Computed values

When cubic CoW in Pm-3m, cubic is calculated with HSE06 hybrid DFT (remark: not the ground state), the unit cell volume is 27.16 Å³, the number of atoms in the cell is 2 and the volume per atom is 13.58 Å³.
When tetragonal Ir12CoNi2 in I4/m, tetragonal is calculated with r2SCAN meta-GGA, the unit cell volume is 410.5 Å³ and the number of atoms in the cell is 30.
We ran AM05 on B2 RuAl in Pm-3m and found that its unit cell volume (2 atoms) is 26.31 Å³.
When tetragonal ordered Pt4CoZn0.5Hg0.5 in I4/mmm, tetragonal is calculated with HSE06 hybrid DFT, the unit cell volume (24 atoms) is 361.0 Å³ and the volume per atom is 15.04 Å³.